We ran DFT (r2SCAN) on In₂Ge₂ScGaS₆ [C2, no. 5] and found that its unit cell volume (24 atoms) is 525.6 Å³ and its volume per atom is 21.90 Å³. When HgTl₂Se₂ [Pbam, no. 55] is calculated with DFT (PBEsol), the unit cell volume (10 atoms) is 290.5 Å³. When AlCu₃ [Pmmn, no. 59] is calculated with EAM (force field) (remark: doubtful: it relaxed to a cell whose proportions differ from the given one's by over 8%), the unit cell volume (Z = 2) is 105.6 Å³. We ran DFT (PBE) on Cu₂BiLaS₄ [P-1, no. 2] and found that its unit cell volume is 330.4 Å³ and its number of formula units Z is 2. We ran DFT (PBE) on Au₂Br₃ [R-3c, no. 167] and found that its unit cell volume (hexagonal axes, 30 atoms) is 814.4 Å³. When CrSb₃P₆O₂₄ [R3, no. 146] is calculated with r2SCAN+U, the unit cell volume (hexagonal axes, Z = 3) is 1325 Å³. When InTe [Pm-3m] is calculated with hybrid DFT (HSE06), the unit cell volume (2 atoms) is 56.22 Å³ and the volume per atom is 28.11 Å³. We ran PET-MAD-S 1.6 (machine-learned potential) on Al₃ZnTi₂ [Cmmm, no. 65] and found that its unit cell volume (12 atoms) is 185.2 Å³. We ran DFT (PBEsol) on Cd₄Se₃S [Pm-3m, no. 221] and found that its unit cell volume is 172.5 Å³ and its number of formula units Z is 1. When Al5InP4As2 [Cm] is calculated with DFT (LDA), the unit cell volume (Z = 2) is 516.2 Å³ and the volume per atom is 21.51 Å³. When Ag₄NaBr₅ [C2/m, no. 12] is calculated with DFT (PBE), the unit cell volume is 506.9 Å³, the number of formula units Z is 2 and the volume per atom is 25.34 Å³. We ran RPBE on SiGe [C2/c] and found that its unit cell volume is 365.9 Å³ and its number of formula units Z is 8.